First-principles data

Calculations on Na4Cd2Si3O10 [C2/c] with DFT-r2SCAN yield a highest lattice vibrational frequency of 1071 cm^-1, a frequency of the uppermost LO branch as q → 0 of 1071 cm^-1, an average phonon wavenumber of 399 cm^-1, a Debye temperature from the mean phonon frequency of 765 K, a maximum phonon gap of 127 cm^-1 and a zero-point vibrational energy of 74.1 meV atom⁻¹.
Calculations on K4MnMo4O15 [P-3] with r²SCAN+U yield a highest lattice vibrational frequency of 959 cm^-1, a frequency of the uppermost LO branch as q → 0 of 956 cm^-1, an average phonon wavenumber of 343 cm^-1, a Debye temperature from the mean phonon frequency of 659 K, a maximum phonon gap of 287 cm^-1 and a zero-point vibrational energy of 63.9 meV atom⁻¹.
With DFT-r2SCAN, we obtain for Sr3Al3NbSi2O14 [P321] a highest lattice vibrational frequency of 1049 cm^-1, a frequency of the uppermost LO branch as q → 0 of 1049 cm^-1, an average phonon wavenumber of 432 cm^-1, a Debye temperature from the mean phonon frequency of 829 K, a maximum phonon gap of 27 cm^-1 and a zero-point vibrational energy of 80.3 meV atom⁻¹.
Calculations on CsCl-type VFe with DFT-r2SCAN yield a highest lattice vibrational frequency of 302 cm^-1, an average phonon wavenumber of 208 cm^-1, a Debye temperature from the mean phonon frequency of 399 K, a maximum phonon gap of 0 cm^-1, a zero-point vibrational energy of 38.7 meV atom⁻¹ and a constant-volume specific heat (Cv, 298 K) of 0.428 J/(g K).
Calculations on AlPS4 [I222] with r²SCAN+rVV10 yield a highest lattice vibrational frequency of 607 cm^-1, a frequency of the uppermost LO branch as q → 0 of 600 cm^-1, an average phonon wavenumber of 290 cm^-1, a Debye temperature from the mean phonon frequency of 557 K, a maximum phonon gap of 20 cm^-1 and a zero-point vibrational energy of 54.0 meV atom⁻¹.
With DFT-r2SCAN, we obtain for CsMgH3 [R-3m] a highest lattice vibrational frequency of 1223 cm^-1, an average phonon wavenumber of 565 cm^-1, a Debye temperature from the mean phonon frequency of 1084 K, a maximum phonon gap of 99 cm^-1, a zero-point vibrational energy of 105.1 meV atom⁻¹ and a constant-volume specific heat (Cv, 298 K) of 0.443 J/(g K).
With DFT-r2SCAN, we obtain for Cu2MnGaSe4 [I-4] a highest lattice vibrational frequency of 239 cm^-1, an average phonon wavenumber of 152 cm^-1, a Debye temperature from the mean phonon frequency of 291 K, a maximum phonon gap of 22 cm^-1, a zero-point vibrational energy of 28.2 meV atom⁻¹ and a constant-volume specific heat (Cv, 298 K) of 0.333 J/(g K).
With DFT-r2SCAN, we obtain for Cu6GeNbS8 [P63mc] a highest lattice vibrational frequency of 439 cm^-1, an average phonon wavenumber of 210 cm^-1, a Debye temperature from the mean phonon frequency of 402 K, a maximum phonon gap of 47 cm^-1, a zero-point vibrational energy of 39.0 meV atom⁻¹ and a constant-volume specific heat (Cv, 298 K) of 0.449 J/(g K).
Calculations on Sc4Co7Ge6 [Im-3m] with DFT-r2SCAN (remark: may be too low, without LO-TO splitting) yield a highest lattice vibrational frequency of 313 cm^-1.
With DFT-r2SCAN, we obtain for Ca2HfTiO6 [P21/c] a highest lattice vibrational frequency of 802 cm^-1, an average phonon wavenumber of 335 cm^-1, a Debye temperature from the mean phonon frequency of 643 K, a maximum phonon gap of 184 cm^-1, a zero-point vibrational energy of 62.3 meV atom⁻¹ and a constant-volume specific heat (Cv, 298 K) of 0.490 J/(g K).
With r²SCAN+U, we obtain for ZnFe(CO3)2 [P-1] a highest lattice vibrational frequency of 1565 cm^-1, a frequency of the uppermost LO branch as q → 0 of 1565 cm^-1, an average phonon wavenumber of 559 cm^-1, a Debye temperature from the mean phonon frequency of 1073 K, a maximum phonon gap of 296 cm^-1 and a zero-point vibrational energy of 104.0 meV atom⁻¹.
With DFT-r2SCAN, we obtain for HfZr2Ni4Bi2Sb2 [I-42m] a highest lattice vibrational frequency of 243 cm^-1, a frequency of the uppermost LO branch as q → 0 of 243 cm^-1, an average phonon wavenumber of 159 cm^-1, a Debye temperature from the mean phonon frequency of 304 K, a maximum phonon gap of 0 cm^-1 and a zero-point vibrational energy of 29.5 meV atom⁻¹.
With r²SCAN+U, we obtain for NiIn2GeO6 [R3] a highest lattice vibrational frequency of 677 cm^-1, a frequency of the uppermost LO branch as q → 0 of 671 cm^-1, an average phonon wavenumber of 361 cm^-1, a Debye temperature from the mean phonon frequency of 693 K, a maximum phonon gap of 11 cm^-1 and a zero-point vibrational energy of 67.2 meV atom⁻¹.
With DFT-r2SCAN, we obtain for PtSnO4 [I41md] a highest lattice vibrational frequency of 788 cm^-1, an average phonon wavenumber of 399 cm^-1, a Debye temperature from the mean phonon frequency of 766 K, a maximum phonon gap of 210 cm^-1, a zero-point vibrational energy of 74.2 meV atom⁻¹ and a constant-volume specific heat (Cv, 298 K) of 0.286 J/(g K).
With r²SCAN+rVV10, we obtain for CrB6H16 [P-1] a highest lattice vibrational frequency of 2640 cm^-1, a frequency of the uppermost LO branch as q → 0 of 2636 cm^-1, an average phonon wavenumber of 1111 cm^-1, a Debye temperature from the mean phonon frequency of 2130 K, a maximum phonon gap of 669 cm^-1 and a zero-point vibrational energy of 206.5 meV atom⁻¹.
Calculations on PSe [C2/m] with r²SCAN+rVV10 yield a highest lattice vibrational frequency of 471 cm^-1, an average phonon wavenumber of 210 cm^-1, a Debye temperature from the mean phonon frequency of 404 K, a maximum phonon gap of 156 cm^-1, a zero-point vibrational energy of 39.1 meV atom⁻¹ and a constant-volume specific heat (Cv, 298 K) of 0.404 J/(g K).